We ran r²SCAN+rVV10 on MoO3-II (for T = 600 K) and found that its cubic force at classical thermal amplitudes (% of harmonic) is 20, its 100 × τ_4ph⁻¹/τ_total⁻¹ for heat-carrying modes is 18 and its percentage of lattice thermal conductivity from wave-like tunnelling is 9.

We ran r2SCAN meta-GGA on the sodium palladium oxide Na2PdO3 (space group C2/m) (for T = 600 K) and found that its cubic force at classical thermal amplitudes (% of harmonic) is 22, its 100 × τ_4ph⁻¹/τ_total⁻¹ for heat-carrying modes is 22 and its percentage of lattice thermal conductivity from wave-like tunnelling is 10.

We ran r²SCAN+rVV10 on In2Ga3As3S3 (space group Pmm2) (for T = 600 K) and found that its cubic force at classical thermal amplitudes (% of harmonic) is 25, its 100 × τ_4ph⁻¹/τ_total⁻¹ for heat-carrying modes is 38 and its percentage of lattice thermal conductivity from wave-like tunnelling is 8.

We ran r2SCAN meta-GGA on the strontium molybdenum oxide Sr3MoO6 (space group R-3) (for T = 600 K) and found that its cubic force at classical thermal amplitudes (% of harmonic) is 23, its 100 × τ_4ph⁻¹/τ_total⁻¹ for heat-carrying modes is 9 and its percentage of lattice thermal conductivity from wave-like tunnelling is 19.

We ran r²SCAN+rVV10 on pilsenite (Bi4Te3) (for T = 300 K) and found that its cubic force at classical thermal amplitudes (% of harmonic) is 21 and its percentage of lattice thermal conductivity from wave-like tunnelling is 7.

When the lanthanum cobalt chromium oxide LaCo3Cr4O12 (space group Im-3) (for T = 600 K) is calculated with r²SCAN+U, the cubic force at classical thermal amplitudes (% of harmonic) is 19, the 100 × τ_4ph⁻¹/τ_total⁻¹ for heat-carrying modes is 6 and the percentage of lattice thermal conductivity from wave-like tunnelling is 11.

When GeTa2O6 (space group Cc) (for T = 300 K) is calculated with r2SCAN meta-GGA, the cubic force at classical thermal amplitudes (% of harmonic) is 14, the 100 × τ_4ph⁻¹/τ_total⁻¹ for heat-carrying modes is 4 and the percentage of lattice thermal conductivity from wave-like tunnelling is 9.

We ran r2SCAN meta-GGA on the barium tantalum oxide BaTa2O6 (space group P-31m) (for T = 600 K) and found that its cubic force at classical thermal amplitudes (% of harmonic) is 20, its 100 × τ_4ph⁻¹/τ_total⁻¹ for heat-carrying modes is 25 and its percentage of lattice thermal conductivity from wave-like tunnelling is 25.

We ran r2SCAN meta-GGA on the bismuth tantalum oxide BiTaO4 (space group P-1) (for T = 300 K) and found that its cubic force at classical thermal amplitudes (% of harmonic) is 14, its 100 × τ_4ph⁻¹/τ_total⁻¹ for heat-carrying modes is 13 and its percentage of lattice thermal conductivity from wave-like tunnelling is 32.

When α-CrPO4-type SrCo2Fe(PO4)3 (for T = 600 K) is calculated with r²SCAN+U, the cubic force at classical thermal amplitudes (% of harmonic) is 19, the 100 × τ_4ph⁻¹/τ_total⁻¹ for heat-carrying modes is 12 and the percentage of lattice thermal conductivity from wave-like tunnelling is 26.

When Zr2O(AsO4)2 (space group C2/m) (for T = 600 K) is calculated with r2SCAN meta-GGA, the cubic force at classical thermal amplitudes (% of harmonic) is 21, the 100 × τ_4ph⁻¹/τ_total⁻¹ for heat-carrying modes is 36 and the percentage of lattice thermal conductivity from wave-like tunnelling is 39.

We ran r2SCAN meta-GGA on wurtzite BeTe (space group P63mc) (at 300 K) and found that its cubic force at classical thermal amplitudes (% of harmonic) is 17, its 100 × τ_4ph⁻¹/τ_total⁻¹ for heat-carrying modes is 10 and its percentage of lattice thermal conductivity from wave-like tunnelling is 0.00.

When NaCuPO4 (space group P212121) (at 300 K) is calculated with r2SCAN meta-GGA, the cubic force at classical thermal amplitudes (% of harmonic) is 15, the 100 × τ_4ph⁻¹/τ_total⁻¹ for heat-carrying modes is 14 and the percentage of lattice thermal conductivity from wave-like tunnelling is 28.

When the silver beryllium tin selenide Ag2BeSnSe4 (space group I-42m) (for T = 300 K) is calculated with r²SCAN+rVV10, the cubic force at classical thermal amplitudes (% of harmonic) is 22, the 100 × τ_4ph⁻¹/τ_total⁻¹ for heat-carrying modes is 31 and the percentage of lattice thermal conductivity from wave-like tunnelling is 16.

We ran r²SCAN+rVV10 on the potassium cobalt sulfide K2CoS2 (space group Ibam) (for T = 300 K) and found that its cubic force at classical thermal amplitudes (% of harmonic) is 25, its 100 × τ_4ph⁻¹/τ_total⁻¹ for heat-carrying modes is 11 and its percentage of lattice thermal conductivity from wave-like tunnelling is 9.

We ran r2SCAN meta-GGA on the calcium platinum iridium oxide CaPtIrO6 (space group P-31c) (for T = 300 K) and found that its cubic force at classical thermal amplitudes (% of harmonic) is 14, its 100 × τ_4ph⁻¹/τ_total⁻¹ for heat-carrying modes is 4 and its percentage of lattice thermal conductivity from wave-like tunnelling is 2.

We ran r2SCAN meta-GGA on the ruthenium iridium fluoride RuIrF6 (space group P312) (for T = 600 K) and found that its cubic force at classical thermal amplitudes (% of harmonic) is 24, its 100 × τ_4ph⁻¹/τ_total⁻¹ for heat-carrying modes is 21 and its percentage of lattice thermal conductivity from wave-like tunnelling is 9.

We ran r²SCAN+U on perovskite GdCrO3 (for T = 300 K) and found that its cubic force at classical thermal amplitudes (% of harmonic) is 14, its 100 × τ_4ph⁻¹/τ_total⁻¹ for heat-carrying modes is 6 and its percentage of lattice thermal conductivity from wave-like tunnelling is 4.

We ran r2SCAN meta-GGA on HfZr2Ni4Bi2Sb2 (space group I-42m) (for T = 300 K) and found that its cubic force at classical thermal amplitudes (% of harmonic) is 13, its 100 × τ_4ph⁻¹/τ_total⁻¹ for heat-carrying modes is 2 and its percentage of lattice thermal conductivity from wave-like tunnelling is 2.

We ran r2SCAN meta-GGA on BaSi2P2 (space group P4_2mc) (for T = 600 K) and found that its cubic force at classical thermal amplitudes (% of harmonic) is 25, its 100 × τ_4ph⁻¹/τ_total⁻¹ for heat-carrying modes is 13 and its percentage of lattice thermal conductivity from wave-like tunnelling is 13.

We ran r2SCAN meta-GGA on the Ca-Mg-Sn compound CaMgSn (space group P-62m) (for T = 600 K) and found that its cubic force at classical thermal amplitudes (% of harmonic) is 27, its 100 × τ_4ph⁻¹/τ_total⁻¹ for heat-carrying modes is 8 and its percentage of lattice thermal conductivity from wave-like tunnelling is 8.

We ran r²SCAN+U on perovskite HoCrO3 (for T = 300 K) and found that its cubic force at classical thermal amplitudes (% of harmonic) is 14, its 100 × τ_4ph⁻¹/τ_total⁻¹ for heat-carrying modes is 8 and its percentage of lattice thermal conductivity from wave-like tunnelling is 4.

When ZnSc2Se4 spinel (for T = 600 K) is calculated with r2SCAN meta-GGA, the cubic force at classical thermal amplitudes (% of harmonic) is 28, the 100 × τ_4ph⁻¹/τ_total⁻¹ for heat-carrying modes is 14 and the percentage of lattice thermal conductivity from wave-like tunnelling is 9.

When 2H-CuGaO2 (space group P6_3/mmc) (for T = 300 K) is calculated with r2SCAN meta-GGA, the cubic force at classical thermal amplitudes (% of harmonic) is 17, the 100 × τ_4ph⁻¹/τ_total⁻¹ for heat-carrying modes is 9 and the percentage of lattice thermal conductivity from wave-like tunnelling is 1.

We ran r2SCAN meta-GGA on Al3O3(PO4) (space group R3m) (at 600 K) and found that its cubic force at classical thermal amplitudes (% of harmonic) is 18, its 100 × τ_4ph⁻¹/τ_total⁻¹ for heat-carrying modes is 21 and its percentage of lattice thermal conductivity from wave-like tunnelling is 13.

When NiGe3P4 (space group I-42m) (at 600 K) is calculated with r2SCAN meta-GGA, the cubic force at classical thermal amplitudes (% of harmonic) is 22, the 100 × τ_4ph⁻¹/τ_total⁻¹ for heat-carrying modes is 15 and the percentage of lattice thermal conductivity from wave-like tunnelling is 1.

When TiAu4 (space group I4/m) (at 300 K) is calculated with r2SCAN meta-GGA, the cubic force at classical thermal amplitudes (% of harmonic) is 19, the 100 × τ_4ph⁻¹/τ_total⁻¹ for heat-carrying modes is 12 and the percentage of lattice thermal conductivity from wave-like tunnelling is 5.

We ran r²SCAN+U on Mn3OF5 (space group C2/m) (at 600 K) and found that its cubic force at classical thermal amplitudes (% of harmonic) is 29, its 100 × τ_4ph⁻¹/τ_total⁻¹ for heat-carrying modes is 19 and its percentage of lattice thermal conductivity from wave-like tunnelling is 31.

When Ba2YSe3 (space group C2/m) (at 600 K) is calculated with r²SCAN+rVV10, the cubic force at classical thermal amplitudes (% of harmonic) is 26, the 100 × τ_4ph⁻¹/τ_total⁻¹ for heat-carrying modes is 12 and the percentage of lattice thermal conductivity from wave-like tunnelling is 7.

We ran r2SCAN meta-GGA on the yttrium zirconium oxide Y4Zr3O12 (space group P-1) (for T = 300 K) and found that its cubic force at classical thermal amplitudes (% of harmonic) is 13, its 100 × τ_4ph⁻¹/τ_total⁻¹ for heat-carrying modes is 3 and its percentage of lattice thermal conductivity from wave-like tunnelling is 9.

We ran r2SCAN meta-GGA on the cadmium uranium oxide Cd2UO5 (space group C2/c) (for T = 300 K) and found that its cubic force at classical thermal amplitudes (% of harmonic) is 17, its 100 × τ_4ph⁻¹/τ_total⁻¹ for heat-carrying modes is 21 and its percentage of lattice thermal conductivity from wave-like tunnelling is 28.

When CuGaI3Br (space group P1) (at 300 K) is calculated with r²SCAN+rVV10, the cubic force at classical thermal amplitudes (% of harmonic) is 23, the 100 × τ_4ph⁻¹/τ_total⁻¹ for heat-carrying modes is 19 and the percentage of lattice thermal conductivity from wave-like tunnelling is 6.